{"formula": "Rb8O3I2", "sg": "C2/m, #12", "xc": "r²SCAN+rVV10", "Rb–O nearest-neighbor distance [Å]": 2.67, "Rb–I nearest-neighbor distance [Å]": 3.62}
{"formula": "Mg4KSb3", "sg": "R-3m, #166", "xc": "MACE-MPA-0+D3(BJ) (machine-learned potential)", "elastic tensor component C44 [GPa]": 20.93, "polycrystalline Poisson's ratio ν (Hill average)": 0.274, "polycrystalline P-wave velocity [km s⁻¹]": 3.806, "vt (polycrystal) [km s⁻¹]": 2.124, "Debye temperature ΘD from the average sound velocity [K]": 229.5}
{"formula": "Zr2GeO6", "sg": "Pbcn, #60", "xc": "r2SCAN", "atomic volume [Å³ per atom]": 10.7}
{"formula": "Mo2CaO4", "sg": "Cm, #8", "xc": "r²SCAN+U", "⟨q_Bader⟩(Ca) [e]": 1.58, "⟨q_Bader⟩(Mo) [e]": 1.89, "⟨q_Bader⟩(O) [e]": -1.34}
{"formula": "Sc2KF7", "sg": "Cmmm, #65", "case": "Sc interstitial", "xc": "HSE06", "remark": "further charges may be stable", "trap level Et − Ev (+3/+2) [eV]": 6.04, "trap depth Ec − Et (+3/+2) [eV]": 2.30, "trap level Et − Ev (+2/+1) [eV]": 7.89, "trap depth Ec − Et (+2/+1) [eV]": 0.45}
{"formula": "Ca10CuAg", "sg": "I4/mmm", "xc": "HSE06", "atomic volume [Å³ per atom]": 37.3}
{"formula": "YCrB2O6", "sg": "R-3, #148", "xc": "r²SCAN+U", "E_f [eV per atom]": -2.99}
{"formula": "SrCoNiSi2", "sg": "I-4m2", "xc": "r2SCAN", "N(EF) [per eV per atom]": 0.40}
{"formula": "NdS(100) [Fm-3m] on top of HgCdTe2(001) [P-4m2] [zincblende (100)]", "xc": "r²SCAN+rVV10", "minimum interfacial distance [Å]": 3.10, "interfacial dipole [eV]": -1.88}
{"formula": "1T-SnSe2", "sg": "P-3m1, #164", "expt.": "smallest direct gap = 1.62 eV (CdI2 type, single crystal, 300 K, forbidden direct transitions, optical absorption edge)", "xc": "r2SCAN", "theoretical direct band gap [eV]": 1.477}
{"formula": "Gd2Si2O7", "sg": "Pnma, #62", "case": "(100) surface, top layer Si, then 2 O, from the bulk band edges", "xc": "r2SCAN", "surface IP [eV]": 6.85}
{"formula": "Ga2Cu", "sg": "Fm-3m, #225", "xc": "r2SCAN", "second-order elastic constant C11 [GPa]": 124, "second-order elastic constant C12 [GPa]": 76.4, "second-order elastic constant C44 [GPa]": 48.4}
{"formula": "K2CaSnO4", "sg": "P2/m", "xc": "PBEsol", "bulk modulus K [GPa]": 84}
{"formula": "PtRh5Fe4", "sg": "P4/mmm, #123", "xc": "r2SCAN", "⟨V_Bader⟩(Fe) [Å³]": 10.1, "⟨V_Bader⟩(Rh) [Å³]": 15.9, "⟨V_Bader⟩(Pt) [Å³]": 17.6}
{"formula": "Er2SrO4", "sg": "Pnma, #62", "case": "at 300 kelvin", "xc": "r2SCAN", "phononic part of the thermal conductivity for heat flow along the crystallographic a axis [W m-1 K-1]": 3.6, "lattice thermal conductivity along the b axis [W m-1 K-1]": 9.3, "LTC along the c-axis [W m-1 K-1]": 3.5}
{"formula": "GaPt2TiCa", "sg": "I-4m2, #119", "xc": "PBEsol", "lowest zone-centre optic mode frequency (negative when imaginary) [cm-1]": 95.72}
{"formula": "AlIn3S2Se4", "sg": "P1", "xc": "LDA", "CBM effective mass [m_e]": 0.14}
{"formula": "NbHfSeTe3", "sg": "Pm, #6", "xc": "r²SCAN+rVV10", "bulk modulus K [GPa]": 32}
{"formula": "AuScLu2O6", "sg": "P-1, #2", "case": "lattice fixed to that of Lu2ScCuO6", "xc": "HSE06", "theoretical direct band gap [eV]": 3.924, "median optical transition energy [eV]": 9.883}
{"formula": "GaIrNiMn", "sg": "I-4m2, #119", "xc": "r2SCAN", "Ni quadrupolar coupling constant CQ (absolute value) [MHz]": 4.18, "max. NQR freq. (Ni) [MHz]": 2.09, "electric field gradient Vzz at Ga [×10²¹ V/m²]": -0.09, "asymmetry parameter η of the Ga EFG tensor": 0.00}
{"formula": "P-4m2 Si3Ge(112) [diamond structure (110)] on P31c Si3N4(10-10)", "xc": "r²SCAN+rVV10", "separation work [J/m²]": 2.49, "minimum interfacial distance [Å]": 1.73, "interfacial dipole [eV]": 0.72}
{"formula": "ScSbF6", "sg": "Imm2, #44", "xc": "r²SCAN+rVV10", "crystallographic density Dx [g/cm^3]": 3.81, "formation energy ΔEcp relative to the most competing phases [meV per atom]": 47, "atomization energy per atom [eV per atom]": 4.89}
{"formula": "SnCuTi", "sg": "P6_3mc, #186", "case": "(11-20) surface", "xc": "r²SCAN+rVV10", "vacuum work function [eV]": 4.48}
{"formula": "TiGa4O8", "sg": "C2/m, #12", "xc": "HSE06", "electronic contribution to the dielectric constant": 3.83, "refraction index": 1.96, "optical birefringence": 0.133, "sub-bandgap reflectance": 0.105, "electronic polarizability [Å³ per formula unit]": 16.8}